DFT results

Crystal; Symmetry; Case; Method; Result
ReBrCl₃; C2/m; -; r2SCAN+rVV10; "electrons per atom (filled shells, Re 5d) 5.2; band centre from the valence band top (filled shells, Re 5d) -3.46 eV; electrons per atom (filled shells, Br 4p) 5.1; band centre from the valence band top (filled shells, Br 4p) -3.12 eV; electrons per atom (filled shells, Cl 3p) 5.3; band centre from the valence band top (filled shells, Cl 3p) -3.27 eV"
HfTiZn2; Fm-3m; neutral Hf vacancy, 32-atom cell, from the pure elements; PBEsol; formation energy 1.80 eV